First-principles data

- AmHP4O12 (P-1): r2SCAN Am spin moment magnitude (with SOC) 5.28 Bohr magnetons, total spin moment (SOC included) 5.83 μB per formula unit
- ZnInPS (R3m), at 300 K: r2SCAN lattice contribution to the thermal conductivity along a within one grain of size 100 nm 5.7 W/m·K, lattice thermal conductivity along the b axis within a single 100 nm grain 5.7 W/m·K, intragranular κ_lat along the c axis (grain size 100 nm) 5.0 W/m·K
- Sn3Ca2O8 (C2/m): an optimally tuned hybrid (PBE-based) tuned percentage of short-range HF exchange 26.5 %, spread of the Wannier function used for tuning 0.97 Å²
- FeSb2F12 (P-1): r2SCAN+U+rVV10 magnetization M 0.00 μB/atom
- MgCa2AsSb (Cmc2_1), pressure: 6 GPa: PET-OMAD-S (machine-learned potential) atomic volume 23.8 A^3/atom
- YBiTe3 (P21/m), at 600 K: r2SCAN+rVV10 phononic part of the thermal conductivity for heat flow along the crystallographic a axis 0.54 W/m·K, lattice thermal conductivity along the b axis 1.0 W/m·K, phonon thermal conductivity parallel to c 0.58 W/m·K
- NaKS (Pnma), potassium-site barium, at the allowed chemical potentials that minimize its formation energy: r2SCAN with HSE06 band edges (remark: further charges may be stable) defect formation energy of the +1 charge state for EF at the valence band edge -2.23 eV, defect formation energy of the 0 charge state for EF at the valence band edge 1.31 eV
- V2NbB6 (P6/mmm): PET-OMAD-S (machine-learned potential) lowest ω_opt(Γ) (< 0 if imaginary) 224.3 cm^-1